Computed values

BaLa2(Te3O8)(TeO3)2 (C2/c)
functional: r2SCAN
effective longitudinal optical phonon frequency: 38 meV

Ca2SnTe3 (Immm)
functional: r2SCAN+rVV10 and r2SCAN
effective longitudinal optical phonon frequency: 17 meV

PtGaTaO6 (P4_2nm)
functional: r2SCAN
effective longitudinal optical phonon frequency: 69 meV

rhombohedral β-copper thiocyanate
functional: r2SCAN
effective longitudinal optical phonon frequency: 18 meV

SnP2S6 (R3)
functional: r2SCAN+rVV10 and r2SCAN
effective longitudinal optical phonon frequency: 30 meV

CaHf2TeO8 (Cmmm)
functional: r2SCAN
effective longitudinal optical phonon frequency: 72 meV

HgSnS (P3m1)
functional: r2SCAN+rVV10 and r2SCAN
effective longitudinal optical phonon frequency: 30 meV

CaLaPS (R3m)
functional: r2SCAN+rVV10 and r2SCAN
effective longitudinal optical phonon frequency: 38 meV

zinc disulfide (Pa-3)
functional: r2SCAN
effective longitudinal optical phonon frequency: 29 meV

MgCd4S5 (R3m)
functional: r2SCAN+rVV10 and r2SCAN
effective longitudinal optical phonon frequency: 39 meV

iodine dioxide (P2_1/c)
functional: r2SCAN+rVV10 and r2SCAN
effective longitudinal optical phonon frequency: 43 meV